Computed values

Formula & Symmetry & Theory & Remark & Magnetic moment per formula unit [μB] \\
\hline
TiNb12Sn3 & Pmmm & r²SCAN & - & 0.00 \\
TiSi2C2Sn & Imm2 & PBE & another spin order may be lower & 1.10 \\
L10 FePt & P4/mmm, tetragonal & SCAN & - & 3.49 \\
TiRh3 & P63/mmc & PBE & - & 0.00 \\